Computed values

Ir4Pt6Ni2CuAu3 in P1, #1 by MACE-MPA-0 (machine-learned potential) -> unit cell volume (16 atoms) 240.9 Å³
titanium(II) selenide in Pnma, #62 by SevenNet-0 (machine-learned potential) -> unit cell volume (8 atoms) 140.8 Å³
TaCoAl2 in P4/mmm, #123 by PET-OMat-S (machine-learned potential) -> unit cell volume (4 atoms) 56.55 Å³, volume per atom 14.14 Å³
L12 VRh3 by AM05 -> unit cell volume 53.06 Å³, number of atoms in the cell 4, volume per atom 13.27 Å³
FrPbF3 in Pm-3m, #221 by PET-MAD-S 1.6+D3(BJ) (machine-learned potential) -> unit cell volume (5 atoms) 113.1 Å³, volume per atom 22.62 Å³
LaEr2Al in P4/mmm, #123 by MACE-MPA-0 (machine-learned potential) -> unit cell volume 113.2 Å³, number of atoms in the cell 4, volume per atom 28.29 Å³
GaAlP2 in Cm, #8 by GFN1-xTB (tight binding) -> unit cell volume 526.3 Å³, number of formula units Z 6
YCuIn in P-62m by r2SCAN -> unit cell volume 188.3 Å³, number of atoms in the cell 9, volume per atom 20.92 Å³